Computed values

Zn5AgPd4 [No. 123] by r2SCAN -> C11 212 GPa, C12 97.1 GPa, C13 132 GPa, C33 152 GPa, C44 75.5 GPa, C66 50.5 GPa
β-FeB [Pnma] by optB88-vdW -> isotropic modulus of rigidity 133 GPa, E (polycrystalline average) 346 GPa, ν (polycrystalline) 0.297, second-order elastic constant C11 370 GPa, second-order elastic constant C12 238 GPa, second-order elastic constant C13 191 GPa; vs experiment: Young's modulus 343 GPa (298 K), Poisson's ratio 0.15
Hg3MgS4 [No. 215], Mn_Mg by r2SCAN+rVV10 with HSE06 band edges -> photoluminescence linewidth at 300 K for recombination of a conduction-band electron with the defect in charge state +1 0.33 eV
IrScYO6 [No. 163], at 600 K by r2SCAN -> cubic anharmonic force as a percentage of the harmonic force at classical thermal displacements 22, percent 4-phonon contribution to τ⁻¹ of heat-carrying phonons 8, percentage contribution of tunneling to thermal conductivity 12
C14 Mg2Sr by r2SCAN -> TCR at 300 K 0.36 % per K, volume resistivity at 77 K 3.7 μΩ-cm, current-weighted electron mean free path at 300 K 10 nm, Drude lifetime τD at T = 300 K 17 fs, Wiedemann–Franz estimate of κe at T = 300 K 32 W/mK, Drude plasma energy 3.6 eV
AlRh5Hf2 [No. 55] by r2SCAN -> average Bader charge of Hf 1.76 e, average Bader charge of Rh -1.08 e, average Bader charge of Al 1.86 e
MoPt12Ga3 [P4/mmm] by r2SCAN -> total magnetic moment per atom 0.04 μ_B/atom
Cu5Ge [No. 155] by r2SCAN -> phonon-limited resistivity along the most conductive direction at 300 K 8.46 μΩ-cm
Sr2NiIrO6 [Fm-3m] by r2SCAN+U -> band gap pressure coefficient 0.5 meV/GPa, calculated volumetric deformation potential of the energy gap -0.08 eV, calculated dE_g^dir/d ln V 0.34 eV, slope of ln(magnetic moment) vs. ln(volume) 0.07, bulk modulus under hydrostatic loading 154 GPa
NiVGe [No. 62], (112) face by r2SCAN -> surface energy per unit area 1.91 J/m^2
Sc4AuInC2 [P-6m2] by r2SCAN -> DOS at EF 0.38 per eV per atom
WTi [No. 129] by HSE12s -> average volume per atom 16.3 Å³/atom